| formula | space group | method | computed E$_{gap}$ [eV] |
|---|---|---|---|
| NaHS | P2$_{1}$/m, #11 | HSE06 | 4.34 |
| Y$_{2}$La$_{2}$Ba$_{3}$O$_{9}$ | R3, #146 | PBEsol | 3.13 |
| Hf4CoPd5Sn4 | P-42m | PBEsol | 0.00 |
| SnAs | P6$_{3}$/mmc, #194 | M06-SX | 0.00 |